Calculated properties

1. Sc₇B₁₀S₂ (P6̄m2, #187): r²SCAN elastic shear modulus 162 GPa, tensile modulus 370 GPa
2. BaAgBr₆ (R3̄m, #166): SOGGA E_form -1.0 eV/atom
3. Rh₃Zn₂Bi (P3̄m1, #164): r2SCAN-L E_form -0.2 eV/atom
4. Pb₇F₁₂Cl₂ (P6̄, #174), neutral fluorine vacancy (VF) (7-fold site), supercell size: 42 atoms: r²SCAN M_tot per cell 1 μB, maximum atom-resolved spin moment 0.116 μB
5. CoRhTe₄ (P2/m, #10): r2SCAN+rVV10 elastic tensor component C46 -10.1 GPa
6. Sr₄HfO₆ (R3̄c, #167): r²SCAN E_form -3.2 eV/atom
7. ErNiGa (Pnma, #62): r²SCAN Δ_SC (no 4f moments) 0.11 meV, superconducting penetration depth λ_L (4f moments omitted) 66 nm, superconducting ξ with 4f magnetism excluded 530 nm, renormalized Sommerfeld coefficient γ_0(1 + λ_ep) 5.7 mJ/(K² mol of formula units), spin-summed density of states at the Fermi energy 0.53 per eV per atom, Drude plasma frequency 3.7 eV
8. UAs (Pm-3m), neutral As vacancy, 32-atom cell, As-rich: LDA (remark: doubtful: it includes the strain energy of another functional's geometry) E_f 3.0 eV